Formula, Symmetry, Case, Theory, Median free path of the heat carriers [nm], Median group velocity of heat-carrying phonons [km s⁻¹], Median phonon lifetime (heat-carrying modes) [ps]
tetragonal V3As2O9, P4bm, calculated at 300 K, r2SCAN+U+rVV10, 69, 3.5, 15